DFT results

| Formula | Space group | Functional | Remark | Magnetic moment [μB per formula unit] |
|---|---|---|---|---|
| Ag2FeSbO6 | P21/c | r2SCAN+U | - | 0.00 |
| CsClO3 (cesium chlorate) | No. 160 | r2SCAN meta-GGA | - | 0.00 |
| CaCN2 (calcium cyanamide) | No. 152 | r2SCAN meta-GGA | - | 0.00 |
| Hf2VTiN4 | Pmm2 | DFT (PBEsol) | - | 0.49 |
| Fe2Co4PbSi | R-3m | r2SCAN meta-GGA | another spin order may be lower | 11.40 |
| Ac5RuS4 | No. 87 | r2SCAN meta-GGA | - | 0.00 |
| Y4C4I3 | No. 12 | r2SCAN+rVV10 | - | 0.00 |
| La3InTe6 | No. 36 | r2SCAN meta-GGA | - | 0.00 |
| Bi2O3 (bismuth(III) oxide) | No. 62 | r2SCANh | - | 0.00 |
| CrSe2 | Pnnm | r2SCAN meta-GGA | - | 2.05 |
| α-Al2O3 | R-3c | r2SCAN meta-GGA | - | 0.00 |
| Ba2Mg | No. 123 | r2SCAN meta-GGA | - | 0.04 |
| Fe2Pd3Pt3 | No. 69 | HISS | another spin order may be lower | 0.72 |
| Li3Cu2O4 | No. 12 | AM05 | - | 0.00 |
| VPtTe4 | P2/m | vdW-DF-cx | other calculations of this phase find no net moment | 1.57 |
| WNiRu | No. 62 | r2SCAN meta-GGA | - | 0.00 |
| La5Nb3N10 | P4mm | r2SCAN meta-GGA | - | 0.00 |
| MgMn4Sc3Ti4O16 | No. 10 | r2SCAN meta-GGA | - | 0.00 |
| CaMgTi2O6 | No. 105 | r2SCAN meta-GGA | - | 0.00 |
| CsRh4Sb12 | No. 204 | r2SCAN meta-GGA | - | 0.00 |
| L12 MnNi3 | - | DFT (PBE) | - | 4.71 |
| SrCuIn5 | No. 65 | r2SCAN meta-GGA | - | 0.00 |
| CaNi2As2 | I4/mmm | revTPSS | - | 0.00 |
| Ac2BiO2 | No. 64 | r2SCAN+rVV10 | - | 0.00 |
| Ti3Os2O10 | No. 136 | r2SCAN+U | - | 0.00 |
| zeta-Fe2N-type divanadium carbide | - | r2SCAN meta-GGA | - | 0.00 |
| UAsSe | No. 129 | DFT-LDA | - | 2.19 |
| BiU2N2 | No. 139 | r2SCAN+rVV10 | - | 3.03 |
| Sr5MgV3O12 | No. 157 | PBE+U | another spin order may be lower | 3.00 |
| TiTa3V2C | Fd-3m | r2SCAN meta-GGA | - | 0.00 |
| RhBe3 | No. 59 | DFT (PBEsol) | - | 0.00 |
| SrYAu2Si2 | P-6m2 | r2SCAN meta-GGA | - | 0.00 |